- hexagonal MgZr5In3 intermetallic (space group P63/mcm): r2SCAN cell volume 399.2 Å³, number of atoms in the cell 18
- orthorhombic MoRuCoAl intermetallic (space group Pmmm): r2SCAN volume of the unit cell 54.10 Å³, number of formula units Z 1
- VHf2NbO8 (space group Cmm2): PBEsol volume of the conventional unit cell 279.2 Å³, number of atoms in the cell 24
- hcp iridium (space group P63/mmc): GFN1-xTB (tight binding) conventional cell volume (2 atoms) 30.83 Å³, volume per atom 15.41 Å³
- monoclinic Sr5GeP2 (space group P21/c): r2SCAN unit cell volume (32 atoms) 1030 Å³
- Y3TaO7 (space group Cmcm): r2SCAN unit cell volume 579.9 Å³, number of formula units Z 4
- tetragonal lithium tetrabromozincate (space group P-42m): PBEsol volume of the conventional unit cell 186.2 Å³, number of formula units Z 1
- orthorhombic HfZr2TiO8 (hafnium zirconium titanium oxide) (space group Pmm2): MACE-MPA-0 (machine-learned potential) unit cell volume (12 atoms) 129.7 Å³
- hexagonal Ti2ZnB2 (titanium zinc boride) (space group P-6m2): PBE unit cell volume (Z = 1) 60.45 Å³
- triclinic Ag6ZnSn intermetallic (space group P-1): r2SCAN unit cell volume (Z = 1) 147.2 Å³
- trigonal SrCa2O3 (strontium calcium oxide) (space group P-3m1): r2SCAN unit cell volume 89.10 Å³, number of formula units Z 1
- BaY2S4 (space group Cmcm): r2SCAN volume of the unit cell 727.2 Å³, number of formula units Z 4